First-principles data

## ZrOTe [P4/nmm], V$_{Te}$ defect, in the growth that favours it most
r2SCAN+rVV10 with HSE06 band edges results
remark: further charges may be stable
ΔH$_f$ (E$_F$ = E$_{VBM}$ + E$_g$/2): 1.24 eV

## MgSrBaAs$_2$ [Cmc2$_1$]
PBEsol results
harmonic mean of the directional hole effective masses: 0.428 m_e
modulus of rigidity (Hill average): 25.03 GPa
polycrystalline Young's modulus (Hill): 62.14 GPa
Poisson's ratio (Hill): 0.241
aggregate compressional wave velocity V$_P$: 4.049 km s⁻¹

## Bi$_2$SrO$_4$ [R$\bar{3}$m], 2D form, 1 layer
rVV10 results
energy of cleavage: 0.38 J m-2

## FeV$_3$ [Pm$\bar{3}$n]
PBEsol results
D(E) averaged from about 0.2 eV below to about 0.2 eV above E$_F$: 0.795 states/eV per atom
modulus of rigidity (Hill average): 103.2 GPa
polycrystalline Young's modulus (Hill): 269.9 GPa
elastic tensor component C$_{11}$: 426.5 GPa
elastic tensor component C$_{12}$: 138.0 GPa
elastic tensor component C$_{44}$: 82.22 GPa